Simulation summary

crystal; space group; theory; result
MoWSe₄; Cmm2; r2SCAN; "refractive index for light polarized along the a axis 3.885; index of refraction for b-polarized light 2.473; refractive index for light polarized along the c axis 3.855"
V₂MnLi₂S₆; C2/m; r2SCAN; magnetic moment 0.6 Bohr magnetons per atom